monoclinic Ga2Sc3N5 in C2/m; PET-MAD-S 1.6 (machine-learned potential); volume of the conventional unit cell: 213.0 Å³; number of formula units Z: 2
tetragonal TiCu2LiNaSe4 in P-42m; DFT (PBEsol); cell volume V: 206.0 Å³; number of atoms in the cell: 9; volume per atom: 22.89 Å³
orthorhombic GaAuCoNb5 in Fmmm; r2SCAN meta-GGA; volume of the unit cell: 1068 Å³; number of formula units Z: 8
cubic CdCu2O4 in Fd-3m; r2SCAN meta-GGA; conventional cell volume: 629.4 Å³; number of atoms in the cell: 56; volume per atom: 11.24 Å³
monoclinic Pt5Nb in P2/m; PET-OMat-S (machine-learned potential); unit cell volume (Z = 1): 95.36 Å³
tetragonal BiIn2Mg9 in P4/mmm; r2SCAN meta-GGA; unit cell volume (Z = 1): 273.6 Å³
hexagonal Ga2CaP2 in P63/mmc; r2SCAN meta-GGA; volume of the conventional unit cell: 209.2 Å³; number of formula units Z: 2; volume per atom: 20.92 Å³
tetragonal Pt6YSb in P4/mmm; MACE-MPA-0 (machine-learned potential); cell volume V (8 atoms): 138.4 Å³
hexagonal rhenium in P63/mmc; DFT (PBEsol); unit cell volume (4 atoms): 58.19 Å³
monoclinic FeYC2 in Cc; r2SCAN meta-GGA; unit-cell volume: 191.6 Å³; number of atoms in the cell: 16; volume per atom: 11.97 Å³
cubic gallia in Ia-3; MACE-MPA-0 (machine-learned potential); cell volume (Z = 16): 824.2 Å³; volume per atom: 10.30 Å³
orthorhombic VWTi2O8 in Cmmm; SevenNet-l3i5 (machine-learned potential) (remark: not the ground state); conventional cell volume (24 atoms): 266.4 Å³; volume per atom: 11.10 Å³
La3Pt2Cu in Pnma; r2SCAN meta-GGA; unit-cell volume: 617.0 Å³; number of formula units Z: 4; volume per atom: 25.71 Å³
cubic nickel diiodide in Fd-3m; r2SCAN+rVV10; volume of the unit cell (48 atoms): 1387 Å³; volume per atom: 28.90 Å³
tetragonal stannous oxide; r2SCAN+D3; unit cell volume (Z = 2): 68.96 Å³
orthorhombic Ga4Mo in Immm; DFT (PBEsol); unit cell volume (Z = 2): 168.5 Å³
rhombohedral lanthanum oxyfluoride; DFT (PBE); volume of the unit cell (hexagonal axes, Z = 6): 290.8 Å³
B1 zinc(II) oxide; DFT-LDA; unit-cell volume (Z = 4): 75.69 Å³
monoclinic InPS2Se2 in C2; r2SCAN meta-GGA; unit cell volume: 323.9 Å³; number of formula units Z: 2; volume per atom: 26.99 Å³
C40 NbSi2 in P6222; revPBE; unit-cell volume: 133.9 Å³; number of formula units Z: 3
tetragonal InCu3Mg4 in P4/mmm; SCAN+rVV10; unit cell volume: 130.3 Å³; number of formula units Z: 1
tetragonal CuHfSiAs in P4/nmm; DFT (PBEsol); volume of the conventional unit cell: 123.9 Å³; number of atoms in the cell: 8; volume per atom: 15.49 Å³
CuAgGaBO4 in I-4; r2SCAN meta-GGA; unit cell volume (Z = 2): 167.3 Å³; volume per atom: 10.46 Å³
trigonal NbTaSrBa3O9 in P3m1; r2SCAN meta-GGA; volume of the unit cell (Z = 1): 234.6 Å³
Li3CeBr6 in C2; r2SCAN+U; volume of the conventional unit cell (Z = 2): 558.2 Å³
rhombohedral LaNaTe2 in R-3m; HSE06 hybrid DFT; cell volume (hexagonal axes, Z = 3): 418.2 Å³
orthorhombic rhodium germanide in Pnma; optB86b-vdW; volume of the conventional unit cell (8 atoms): 121.2 Å³
Hf2TiGeO8 in Cmm2; PET-OMat-S (machine-learned potential); unit cell volume (Z = 2): 275.0 Å³; volume per atom: 11.46 Å³
trigonal Rh2RuHf in P3121; r2SCAN meta-GGA; unit cell volume: 180.6 Å³; number of atoms in the cell: 12
trigonal rubidium hexafluorozirconate in P-3m1; r2SCAN+rVV10; volume of the unit cell (9 atoms): 149.6 Å³
BaSrPd2Ge6 in Amm2; SCAN+rVV10; cell volume V: 413.2 Å³; number of formula units Z: 2; volume per atom: 20.66 Å³
monoclinic CeCs4F7 in C2/m; r2SCAN+U; unit-cell volume: 648.2 Å³; number of atoms in the cell: 24